DFT results

tetragonal Hf2VGa2 [No. 127] / r²SCAN / magnitude of the V quadrupole coupling constant 3.49 MHz / highest NQR transition frequency for V 0.748 MHz / gallium electric field gradient (Vzz) -2.14 ×10²¹ V/m² / asymmetry parameter of the electric field gradient at Ga 0.79 / magnitude of the Ga quadrupole coupling constant 8.85 MHz / highest NQR transition frequency for Ga 4.86 MHz
orthorhombic Sr2RhSi3 [No. 69] / r²SCAN / bulk modulus K 68 GPa
PtCrSbO6 [P42nm], at 300 K / r2SCAN+U / phonon thermal conductivity (κph) 35 W m⁻¹ K⁻¹ / κ_lat without phonon-isotope scattering 35 W m⁻¹ K⁻¹ / lattice thermal conductivity including grain-boundary scattering (100 nm grains) 16 W m⁻¹ K⁻¹ / lattice heat diffusivity 13 mm²/s / volumetric heat capacity at constant volume 2.70 MJ/(m³ K) / heat-capacity-weighted anharmonic phonon linewidth as a percentage of frequency 0.51
rhombohedral CaIn2As2 [No. 166] / r2SCAN+rVV10 / heat of formation -0.8 eV/atom
Ba2Pd4AgIn3 [P-4m2] / r²SCAN / Ba 5p orbital occupancy per atom 6.0 / centre of gravity of the occupied Ba 5p states with respect to the Fermi energy -13.68 eV / Pd 4d orbital occupancy per atom 9.5 / centre of gravity of the occupied Pd 4d states with respect to the Fermi energy -2.79 eV / Ag 4d orbital occupancy per atom 9.9 / centre of gravity of the occupied Ag 4d states with respect to the Fermi energy -4.60 eV
monoclinic TaPd8Al2 [No. 12] / r²SCAN / σ_abs/V for a small spherical nanoparticle in water at λ = 400–700 nm 12 μm²/μm³ / σ_abs/V for a small spherical nanoparticle in water at λ = 700–1350 nm 5.0 μm²/μm³
hexagonal CaZnSi [No. 194] / r²SCAN / phonon energy ħω below which 50% of the resistivity ρ(77 K) arises 20 meV
tetragonal W2Al [No. 139] / MACE-MPA-0 (machine-learned potential) / frequency of the lowest Γ-point optical mode (negative values denote imaginary frequencies) 121.1 cm⁻¹
Lu0.875Bi0.125VO4 [No. 141], random solid solution / r²SCAN / heat of formation -3.1 eV/atom
monoclinic Ca2Ir2ZnSn3 [No. 8] / r²SCAN / shortest Ir–Zn bond length 2.65 angstrom / shortest Ir–Sn bond length 2.67 angstrom / shortest Ca–Ir bond length 2.94 angstrom
trigonal W3SnS7Se [No. 156] / DFT-LDA / electronic density of states near the Fermi level (within about 0.4 eV) 0.093 states/eV per atom
tetragonal TmRh2Si2 [No. 139] / r²SCAN / DOS at the Fermi level 0.42 per eV per atom
orthorhombic RbAlH2 [No. 62] / r²SCAN / E above hull 3 meV per atom / energy of cohesion 2.50 eV/atom / calculated density 2.26 g/cm^3
rhombohedral RbIn2PuBr6 [No. 146] / r2SCAN+U / saturation magnetisation μ_0M_s 0.14 T
orthorhombic BaSrAuSi3 [No. 69] / r²SCAN / Ba 5p orbital occupancy per atom 6.0 / centre of gravity of the occupied Ba 5p states with respect to the Fermi energy -13.70 eV / Au 5d orbital occupancy per atom 9.7 / centre of gravity of the occupied Au 5d states with respect to the Fermi energy -5.31 eV / Si 3p orbital occupancy per atom 3.4 / centre of gravity of the occupied Si 3p states with respect to the Fermi energy -3.05 eV
tetragonal Hf3MnIr2 [No. 123] / r²SCAN / ⟨V_Bader⟩(Hf) 12.9 Å3 / ⟨V_Bader⟩(Mn) 16.9 Å3 / ⟨V_Bader⟩(Ir) 22.5 Å3